crystal; space group; functional; result
Ca2N; R-3m; r²SCAN+D4; cell volume (hexagonal axes, Z = 3) 213.8 Å³
Ta8CuRuRh2 intermetallic; I4/mmm; DFT (LDA); "unit cell volume (Z = 2) 383.4 Å³; volume per atom 15.97 Å³"
HfSi3C4; P3m1; GFN1-xTB (tight binding); conventional cell volume (Z = 1) 100.2 Å³
SrPd2In intermetallic; P63/mmc; DFT (r2SCAN); "volume of the unit cell (Z = 2) 189.9 Å³; volume per atom 23.73 Å³"
iron indium tin oxide (FeInSn2O6); R3; DFT (r2SCAN); "cell volume (hexagonal axes) 374.4 Å³; number of atoms in the cell 30; volume per atom 12.48 Å³"
SiB2O5; C2; r²SCAN0; "unit-cell volume 273.3 Å³; number of atoms in the cell 32"
scandium zirconium germanide (ScZrGe); Pnma; DFT (r2SCAN); "volume of the unit cell 241.3 Å³; number of formula units Z 4; volume per atom 20.11 Å³"
Cu4Sc3Te6; C2/m; r²SCAN+rVV10; unit cell volume (26 atoms) 613.1 Å³